Simulation summary

| Formula | Symmetry | Functional | Average interband ε₂ between 800 and 2500 nm |
|---|---|---|---|
| Sc2ZnSb | #38 | r2SCAN | 21 |
| Pd2Pt8Sb | #12 | r2SCAN | 73 |
| Ta6W5Ir | Immm | r2SCAN | 44 |
| Pd2Cu2Zn3 | C2/m | r2SCAN | 16 |
| Ir4ZnAl3 | Pmmm | r2SCAN | 16 |
| Ru3Ir | P63/mmc | r2SCAN | 38 |
| Hf4C3As | P63/mmc | r2SCAN | 22 |
| Hf5In2C3 | #166 | r2SCAN | 22 |